Compound; Method; Remark; Dielectric layer mass density [g cm⁻³]; Gate dielectric optical permittivity ε_opt
Er₀.₅Si₀.₅O₁.₀₇N₀.₄₆/GaN insulator-semiconductor interface; DFT (r2SCAN); a learned potential made the glass; 6.005; 3.519
Si₀.₉Mg₀.₁O₁.₉/GaSb insulator-semiconductor interface; DFT (r2SCAN); "a learned potential made the glass; this method failed its lab check"; 2.335; 2.215
Hf₀.₅Ti₀.₅O₁.₄₅N₀.₃₆/GaN insulator-semiconductor interface; DFT (r2SCAN); a learned potential made the glass; 6.554; 5.238
Zr₀.₉Sc₀.₁O₁.₁₉N₀.₅₁/GaN insulator-semiconductor interface; DFT (r2SCAN); a learned potential made the glass; 5.243; 5.510